DFT results

## PtTe2 (I4/mmm)
rev-vdW-DF2 results
conventional cell volume: 324.7 Å³
number of atoms in the cell: 12

## BaGe4Mg2SrZn4 (C2/m)
PET-OMat-S (machine-learned potential) results
conventional cell volume: 524.7 Å³
number of formula units Z: 2

## Cs2FN2 (C2/m)
DFT-PBEsol results
conventional cell volume: 249.7 Å³
number of atoms in the cell: 10

## Cs4TeHI (I4mm)
PET-MAD-S 1.6+D3(BJ) (machine-learned potential) results
conventional cell volume (14 atoms): 641.3 Å³

## AuLaP2Zn (P3m1)
DFT-PBEsol results
conventional cell volume (5 atoms): 100.2 Å³

## Sc2ZrRu3 (P-3m1)
DFT (r2SCAN) results
conventional cell volume (Z = 1): 99.72 Å³
volume per atom: 16.62 Å³

## MgO4ScV (C2/m)
r2SCAN+U results
conventional cell volume: 316.7 Å³
number of atoms in the cell: 28

## LaBiO2Se (I4mm)
DFT (LDA) results
conventional cell volume: 183.8 Å³
number of formula units Z: 2

## AlMnNb (P6_3/mmc)
DFT (r2SCAN) results
conventional cell volume (6 atoms): 94.09 Å³
volume per atom: 15.68 Å³

## NiAs-type TiSe (P63/mmc)
DFT (r2SCAN) results
conventional cell volume: 68.60 Å³
number of atoms in the cell: 4

## ClGdLa2O4 (P4/mmm)
HSE12s results
conventional cell volume: 149.0 Å³
number of atoms in the cell: 8

## Ga4SiO8 (C2/m)
MACE-MPA-0 (machine-learned potential) results
conventional cell volume (Z = 2): 282.3 Å³
volume per atom: 10.86 Å³

## Br6CaPb2 (C2/m)
r2SCAN+rVV10 results
conventional cell volume: 598.9 Å³
number of atoms in the cell: 18

## InKO2 (I-42d)
DFT (r2SCAN) results
conventional cell volume: 285.9 Å³
number of atoms in the cell: 16

## GeO8Sn3 (P-4m2)
rigid-ion Morse (force field) results
conventional cell volume: 149.9 Å³
number of formula units Z: 1

## CsSb4F13 (I-4)
DFT (r2SCAN) results
conventional cell volume (Z = 2): 627.1 Å³
volume per atom: 17.42 Å³